Calculated properties

ordered LiHf0.5Ti0.5IrSn (space group P-4m2); r²SCAN; computed least direct gap with spin-orbit coupling: 1.59 eV